Simulation summary

r2SCAN gives cubic K6 Mo2 O9 (Fm-3m) a magnetic moment per formula unit of 0.00 μB.

r2SCAN+rVV10 predicts that orthorhombic As2 Br1 Cl1 Hg4 (Pmma) has a magnetic moment of 0.00 μB/formula unit.

HSE06+D3 gives TlInS2-III a total magnetic moment of 0.00 μB/formula unit.

r2SCAN+U predicts that rhombohedral Cr1 F6 Ga1 (R-3) has a total magnetic moment of 3.00 μB per formula unit.

r2SCAN predicts that Ca3Pd13Sb2 (P4/mmm) has a total magnetic moment per formula unit of 0.00 μB.

r2SCAN predicts that tetragonal B2 Co1 V2 (P4/mbm) has a net magnetic moment of 2.4 μB/formula unit.

r2SCAN gives K4MgMo3O12 (P-1) a magnetic moment of 0.00 μB/formula unit.

r2SCAN predicts that La3BN (Pnma) has a total spin moment of 1.0 μB per formula unit.